First-principles data

We ran PET-OMat-S (machine-learned potential) on La₄BiAs₂Te (P-1) and found that its unit cell volume is 520.6 Å³ and its number of formula units Z is 2.
We ran DFT (PBE) on chalcopyrite AgInS2 (I-42d) and found that its volume of the unit cell is 403.8 Å³, its number of atoms in the cell is 16 and its volume per atom is 25.24 Å³.